Calculated properties

DFT-r2SCAN predicts that Pd3Pt (Pmm2) has a volume of the conventional unit cell of 60.24 Å³ and a number of formula units Z of 1.